Simulation summary

formula, space group, theory, cell volume [Å³], number of formula units Z
CsNaH2O2, Pm, PBEsol, 107.8, 1
Mg₃ZnGe₈O₂₀, "Pm, #6", rigid-ion Morse (force field), 332.3, 1